{"formula": "double perovskite CuBiCs2Cl6", "xc": "an optimally tuned hybrid (PBE-based)", "tuned amount of Fock exchange in the short range [%]": 32.4, "⟨r²⟩ − ⟨r⟩² of the Wannier function used for tuning [Å²]": 4.28}
{"formula": "BeZnTe2", "sg": "I-42d, tetragonal", "xc": "an optimally tuned hybrid (PBE-based)", "tuned amount of Fock exchange in the short range [%]": 34.7, "⟨r²⟩ − ⟨r⟩² of the Wannier function used for tuning [Å²]": 3.43}